compound; space group; method; Fe 3d partial density of states at the Fermi level per eV per Fe atom; Ni 3d partial density of states at the Fermi level per eV per Ni atom
Fe7Ni2; P-3m1; r2SCAN meta-GGA; 0.44; 0.60